Computed values

| Crystal | Space group | System | Theory | Result |
|---|---|---|---|---|
| Ba3 Ni1 O9 Ta2 | P-3m1 | - | r2SCAN+U and HSE06 | strongest infrared line 222 cm-1; strongest infrared line's intensity 3653 km/mol; total infrared intensity 16555 km/mol; highest polar longitudinal frequency 814 cm-1 |
| Al2 Ge2 O7 | C2/c | conduction-band electrons | HSE06 with spin–orbit coupling | highest power factor over relaxation time (300 K) 2.6 ×10¹⁰ W/(m K² s); highest power factor over relaxation time (600 K) 7.3 ×10¹⁰ W/(m K² s); highest power factor over relaxation time (900 K) 13 ×10¹⁰ W/(m K² s) |
| SrAu2 | Imma | - | PBEsol with spin–orbit coupling | resistivity rise at 300 K 0.34 % per K; resistivity at 77 K 3.0 μΩ cm; resistivity of 8nm wire along best of three axes at 300 K 24 μΩ cm; current weighted mean free path at 300 K 15 nm; Drude lifetime at 300 K 18 fs; electronic thermal conductivity by Wiedemann Franz at 300 K 54 W/(m K) |
| SiSF8 | R3m | (11-20) surface | r2SCAN+rVV10 | surface ionization energy 8.95 eV |
| Cs2 F6 Rb1 Y1 | Fm-3m | - | HSE06 | calculated least direct gap 8.44 eV; calculated band gap with spin-orbit coupling 8.38 eV |
| Sr3AsBr3 | Pm-3m | on the lattice of Sr3SbBr3 | HISS | calculated smallest direct gap 2.591 eV |
| Sc4N2S3 | C2/m | - | r²SCAN | strongest infrared line 649 cm-1; strongest infrared line's intensity 3996 km/mol; total infrared intensity 11744 km/mol; highest polar longitudinal frequency 795 cm-1 |
| RbCoZnH6 | P312 | - | r²SCAN | electron density of states mass 2.9 m_e; effective density of conduction states at 300 K 1.3e+20 per cm³; distance to the next conduction band 1.71 eV; hole mass 7.5 m_e; hole density of states mass 7.0 m_e; effective density of valence states at 300 K 4.6e+20 per cm³ |
| CuAlTeS | Cc | (20-1) surface | r2SCAN+rVV10 | surface energy 0.60 J/m² |
| K3 Se1 Ta1 Te3 | R3m | +0.5% axial strain in the [0001] direction | PBEsol | hole mass (harmonic mean over directions) 0.642 m_e; energy relative to the unstrained cell 0.053 meV/atom; uniaxial stress, positive in tension 0.101 GPa |
| Hf4 Mn1 Ru3 | Pmmm | - | r2SCAN with spin–orbit coupling | orbital moments (spins along b, Mn) -0.002 μB |
| Ag1 Al2 Br1 Te3 | Cm | - | r2SCAN+rVV10 shifted to the HSE06 gap | refractive index at long wavelengths 2.45; electronic permittivity 5.99; refractive index at 589 nm 2.65; birefringence at long wavelengths 0.048; birefringence at 589 nm 0.115; onset of direct absorption at 1 per μm 2.46 eV |